DFT results

When Ag2CuIn4 [C2/m] is calculated with DFT (r2SCAN), the volume of the unit cell (14 atoms) is 295.7 Å³.

We ran DFT (LDA) on B8 barium oxide and found that its volume of the unit cell is 77.02 Å³, its number of formula units Z is 2 and its volume per atom is 19.25 Å³.

When germanium selenide (GeSe) [Pnnm] is calculated with r2SCAN+rVV10, the volume of the unit cell is 192.9 Å³, the number of formula units Z is 4 and the volume per atom is 24.11 Å³.

We ran PBE+U on Cd₂CrPO₆ [Cmcm] and found that its volume of the unit cell is 611.2 Å³, its number of formula units Z is 4 and its volume per atom is 15.28 Å³.